Formula; Symmetry; Method; Remark; Total magnetic moment per formula unit [μB]
Na11Hg2Cd2; C222; r²SCAN; -; 0.00
Rb2AgAuBr6; C2/m; r²SCAN+rVV10; -; 0.00
Ti2CrIr; Fm-3m; r²SCAN+rVV10; -; 0.85
Co5(P2O7)4; P-1; r²SCAN+U; -; 0.00
RuF2I2; Cmmm; r²SCAN+rVV10; "not the ground state; doubtful: it relaxed to a cell whose proportions differ from the given one's by over 8%"; 2.00
LiCu2Sn; Pmmn; r²SCAN; -; 0.00
Na2NiSe2; C2/m; r²SCAN; -; 0.00
ZrReSi; P-62m; PBE; -; 0.00
NaMnFeF7; Imma; r²SCAN+U; -; 1.0
V2TiMoO8; Cmm2; HSE06; another spin order may be lower; 4.00
Sm4EuNi3C; Cmcm; r²SCAN; 4f moments left out; 0.00
MgV2O5; Cmcm; PBE+U; -; 0.00
NiPd14Ga; Amm2; r²SCAN; -; 4.52
GaAl2N3; P3m1; r²SCAN; -; 0.00
CeAl4; I4/mmm; RPBE; -; 0.89
Zr2Ti2N3; C2/m; r²SCAN; -; 0.00
CoNiAg2; P-6m2; SOGGA; another spin order may be lower; 1.99
K3SrScTi3O10; Pm; r²SCAN; -; 0.00
La4FeSn; P-1; r²SCAN; -; 0.00
TiMo2C3; P-6m2; r²SCAN; -; 0.00
Ag2CuMgF6; P21/c; r²SCAN; -; 0.00
NaLiB2C2; P6_3/mmc; r²SCAN; -; 0.00
NaMo2O2Cl6; C2/m; r²SCAN+U+rVV10; -; 0.00
AgXeF4; Pmna; r²SCAN; -; 0.00
MgTiNi; P4/nmm; r²SCAN; -; 0.00
Cs2MgCrH6; P-3m1; HSE06; other calculations of this phase find no net moment; 2.0
Nb4AlC2; Cmcm; r²SCAN+rVV10; -; 0.00
MoInO4; I4_1md; LDA; -; 0.28
TiIr2Be; Fm-3m; PBEsol; -; 0.00
CaEuFe4Si4; Cmmm; HSE06; another spin order may be lower; 18.28
Fe2Ni2N; P4/mmm; r²SCAN; -; 6.77
Cs2Hg2I4Br2·H2O; Pc; r²SCAN+rVV10; -; 0.00